Computed values

| crystal | symmetry | functional | volume at 300 K with vibrations by r2SCAN+U [Å³ per atom] |
|---|---|---|---|
| Mg3VO4 | P2/c | r²SCAN+U, at 300 K with vibrations | 9.64 |